DFT results

crystal, space group, system, functional, remark, result
AuPO₄, I-4, -, HSE, -, electron effective mass 2.91 m₀
Li₂NaSbBr₆, R-3, -, PET-OMat-S (machine-learned potential), -, volume per atom 30.0 A^3/atom
SnBa₃O, Imma, conduction electrons, r2SCAN + spin-orbit coupling, "The undoped crystal's own electrons and holes change the coefficient by 10 μV/K or more up to 10¹⁹ per cm³ at 300 K, up to 10²⁰ at 600 K and up to 10²⁰ at 900 K, and the second set's often at heavier doping and lower temperature too. Those values, of which some even have their sign reversed, hang on the gap, and on giving electrons and holes the same relaxation time. r2SCAN can close a real gap", thermopower at 300 K for a doping level of 1e+18 cm⁻³ -13 μV K⁻¹; thermopower at 300 K for a doping level of 1e+19 cm⁻³ -90 μV K⁻¹; thermopower at 300 K for a doping level of 1e+20 cm⁻³ -70 μV K⁻¹; thermopower at 300 K for a doping level of 1e+21 cm⁻³ -42 μV K⁻¹
RhSrBaH₅, Imm2, +2.4% strain applied along the [100] axis, MS2, -, hole effective mass mh* harmonically averaged over directions 1.789 m₀; E_strain 1.044 meV atom⁻¹; stress along the uniaxial loading direction (positive for tension) 1.144 GPa